Calculated properties

film of HfC(100) (Fm3̄m) on Cu₂HgSiTe₄(001) (I4̄2m) / r2SCAN+rVV10 with HSE06 band edges (remark: this method failed a lab check: a barrier's change between two metals on one substrate) / n-type barrier height: 0.41 eV / p-type barrier height: 0.29 eV
ScZrB₂₄ (No. 166) / DFT-r2SCAN / resistivity–mean free path product along the worst axis: 20.9 ×10⁻¹⁶ Ω m²
YPO₂F₂ (No. 115) / DFT (LDA) / mean atomic volume: 11.6 Å^3/atom
Mg₂PAs₃ (No. 36) / DFT-PBEsol / ΔEf: -0.19 eV/atom
orthorhombic ZnSiN2 (Pna21), Si vacancy / DFT-HSE06 (remark: further charges may be stable) / E(1+/0) - E_VBM: 1.99 eV / E_CBM - E(1+/0): 2.84 eV / E(0/3−) - E_VBM: 2.15 eV / E_CBM - E(0/3−): 2.68 eV / E(3−/4−) - E_VBM: 3.62 eV / E_CBM - E(3−/4−): 1.21 eV
Y5Ga2B8 (P4/mbm) / DFT-r2SCAN / number of electrons in occupied 4d states per Y atom: 2.0 / occupied Y 4d band center relative to the Fermi level: -2.53 eV / number of electrons in occupied 4s states per Ga atom: 1.1 / occupied Ga 4s band center relative to the Fermi level: -6.32 eV / number of electrons in occupied 4p states per Ga atom: 2.3 / occupied Ga 4p band center relative to the Fermi level: -1.76 eV
Ta6Mo (I4/mmm), -1.5% biaxial strain in the (110) plane / EAM (force field) / mean atomic volume: 17.3 Å^3/atom
Cu3ZrSe4 (Amm2) / DFT-r2SCAN / real part of the dielectric constant at a wavelength of 633 nm: 8.6 / imaginary relative permittivity (2nk) at 633 nm: 12